{"compound": "ZrTa₂V₆", "space_group": "P3̄m1", "method": "DFT (PBE)", "theoretical density [g/cm³]": 8.99, "decomposition energy ΔE_d (compound minus competing phases) [meV per atom]": 34, "E_coh per atom [eV atom⁻¹]": 6.12, "density of states at the Fermi energy [per eV per atom]": 1.98}